First-principles data

Crystal; Space group; Case; Functional; Remark; Result
monoclinic CaCrF5; C2/c, #15; O_F center (site 2 of 3), 1 out of 20; DFT (PBEsol); doubtful; calculated largest energy gap near the Fermi level 0.534 eV
InSbF4; P21/c; -; r2SCAN+rVV10; -; "conduction-band effective mass along b 0.84 m_e; conduction-band effective mass at 7° from the a axis 0.91 m_e; conduction-band effective mass at 7° from the normal to the (001) plane 1.7 m_e"
monoclinic Na2In3GaBr6; C2/m, #12; -; r2SCAN+rVV10; -; "⟨q_Bader⟩(Na) 0.87 e; ⟨q_Bader⟩(In) 0.71 e; ⟨q_Bader⟩(Ga) 0.66 e; ⟨q_Bader⟩(Br) -0.76 e"
gamma-indium(III) selenide; -; -; r2SCAN and r2SCAN+rVV10; -; max. polar LO freq. 241 cm-1
orthorhombic LaY3Au2; Pmc2_1, #26; -; r2SCAN meta-GGA; -; "electron occupation of the 5d subshell per gold atom 9.5; occupied Au 5d band center relative to the Fermi level -5.04 eV"
P-6m2 InSe (0001) with a Fm-3m LiI (100) overlayer; -; -; r2SCAN+rVV10 with HSE06 band edges; -; "ΔE_v (LiI relative to InSe) -0.553 eV; ΔE_c (LiI relative to InSe) 3.31 eV"
tetragonal Pb2MnReO6; I4mm, #107; -; r2SCAN+U; -; "convex hull distance ΔE_hull 6 meV per atom; ρ 8.96 g/cm^3; DFT+SOC formation energy -1.630 eV per atom"
orthorhombic CsCdPdF6; Imma, #74; -; HSE06 hybrid DFT; -; calculated E_g 2.36 eV
orthorhombic Ti3Rh2Cu; Cmmm, #65; -; r2SCAN meta-GGA; -; "⟨q_Bader⟩(Ti) 1.40 e; ⟨q_Bader⟩(Rh) -1.60 e; ⟨q_Bader⟩(Cu) -1.00 e"
tetragonal Ru2MnGa; P4/mmm, #123; -; r2SCAN meta-GGA; -; "Ru 4d partial density of states at the Fermi level per eV per Ru atom 0.72; Mn 3d partial density of states at the Fermi level per eV per Mn atom 0.35; Ga 4s partial density of states at the Fermi level per eV per Ga atom 0.005; Ga 4p partial density of states at the Fermi level per eV per Ga atom 0.097"
monoclinic Na2Ge3P3; C2/m, #12; T/K = 300; r2SCAN meta-GGA; -; "percentage ratio of third-order to harmonic forces under classical thermal sampling 18; percentage share of four-phonon interactions in the scattering of heat-conducting phonons 20; wave-like tunneling share of κ_L in percent 11"
AgFe2OF5; Pmma; -; r2SCAN+U; -; "maximum local magnetic moment 3.94 μ_B; net magnetization 0.00 T; energy advantage of parallel spin alignment over the best alternative arrangement -183 meV per magnetic atom"
skutterudite CeOs4P12; -; -; revTPSS; -; "single-crystal elastic constant C33 360 GPa; single-crystal elastic constant C44 119 GPa; single-crystal elastic constant C66 119 GPa"
triclinic LaO2; P-1, #2; -; r2SCAN meta-GGA; -; volume 16.4 A^3/atom
tetragonal Sr3TiVO7; I4mm, #107; -; r2SCAN+U; -; "effective mass of electrons in the (001) plane 1.6 m_e; effective electron mass in the c direction 2.6 m_e"
ZrNiAl-type YbPdSn; -; (10-10) surface, YbPdSn-terminated, with Sn beneath and, on the other side, Sn-terminated, with Pd beneath; r2SCAN meta-GGA; -; "averaged surface energy E_surf 1.12 J/m2; average isotropic surface stress (positive = tensile) 0.9 N/m"
LaYCr2C3; Cm; -; r2SCAN meta-GGA; -; "electron occupation of the 5d subshell per lanthanum atom 2.1; electron occupation of the 4f subshell per lanthanum atom 0.2; occupied La 4f band center relative to the Fermi level -2.30 eV; electron occupation of the 4d subshell per yttrium atom 1.9; electron occupation of the 3d subshell per chromium atom 5.0; occupied Cr 3d band center relative to the Fermi level -2.71 eV"
PbCrO3; Pm-3m; -; r2SCAN+U; -; density of electronic states at ε_F 0.51 per eV per atom
Mg3Au2Ga; P4/mmm; -; r2SCAN meta-GGA; -; "modulus of rigidity (G) 24.6 GPa; Young's modulus 66.5 GPa; Poisson ratio 0.35; ρ 8.31 g/cm^3; hydrostatic bulk modulus 73.7 GPa; universal elastic anisotropy index 4.9"
orthorhombic Ti4VIr3; Pmmm, #47; -; r2SCAN meta-GGA; -; density of electronic states at ε_F 0.52 per eV per atom
monoclinic Mg13Rh; C2/m, #12; -; r2SCAN meta-GGA; -; "unscreened Drude ħω_p 4.51 eV; minimum Drude plasma frequency over polarization directions 4.40 eV; lowest bulk plasmon energy 11.20 eV; plasmonic quality factor −ε_1/ε_2 at 633 nm 1.2; solar absorptance of an opaque sample 21 %; VLT (10 nm film) 19 %"
C2/c Bi2Ti4O11 (100) with a P4/nmm CaHCl (001) overlayer; -; -; r2SCAN+rVV10; -; "work of separation (WoS) 0.115 J/m2; minimum atom–atom distance between film and substrate 2.83 Å; interface dipole (ID) 0.728 eV"
tetragonal bismuth oxyselenide; I4/mmm, #139; -; LAK; -; calculated E_g 0.91 eV
monoclinic SrPd2F8; C2/m, #12; -; HSE06 hybrid DFT; -; max abs(m) in Pd atomic spheres 0.61 μ_B
MnRuAs6; C2/m; -; r2SCAN meta-GGA; -; "magnitude of e²qQ/h at the Ru site 12.9 MHz; highest-frequency Ru NQR line 3.75 MHz"
trigonal Co7Ni2Cu; P3m1, #156; pressure: 8 GPa; r2SCAN meta-GGA; -; "DOS near E_F (about ±0.2 eV) 0.642 states/eV per atom; spin polarisation of the electronic states near the Fermi level -60.64 %; maximum spin magnetic moment on a single atom 1.828 μ_B"
cubic Sr4P2Te; Fd-3m, #227; holes in the valence band; HSE06+SOC; -; "S (300 K, doping 1e+18 cm⁻³) 710 μV K⁻¹; S (300 K, doping 1e+19 cm⁻³) 511 μV K⁻¹; S (300 K, doping 1e+20 cm⁻³) 313 μV K⁻¹; S (300 K, doping 1e+21 cm⁻³) 112 μV K⁻¹"
Fe2AlO4; I-4m2; -; r2SCAN+U; "In frozen waves, with the same functional and other k-points, the mode nearest to the one at 555i cm⁻¹ lies at 453i, so that frequency is doubtful; In frozen waves, with the same functional and other k-points, the mode nearest to the one at 71 cm⁻¹ lies at 145, so that frequency is doubtful; In frozen waves, with the same functional and other k-points, the mode nearest to the one at 170 cm⁻¹ lies at 151, so that frequency is doubtful; In frozen waves, with the same functional and other k-points, the mode nearest to the one at 544 cm⁻¹ lies at 515, so that frequency is doubtful"; "percent a-axis strain at 1% volumetric strain 0.36; axial strain ε_c (%) at a volume strain of 1% 0.28"
orthorhombic Sc4FeGe8; Pmm2, #25; -; r2SCAN meta-GGA; -; magnetic moment 0.00 Bohr magnetons per atom
CaAgSeCl; R-3m; +3% biaxial strain in the (0001) plane; HSE06+D3; -; volume 24.7 A^3/atom
minium (red lead); -; -; r2SCAN meta-GGA; -; "percent a-axis strain at 1% volumetric strain 0.41; axial strain ε_c (%) at a volume strain of 1% 0.18"
trigonal WHfSe3Te; P3m1, #156; -; DFT-LDA; -; calculated E_g 0.00 eV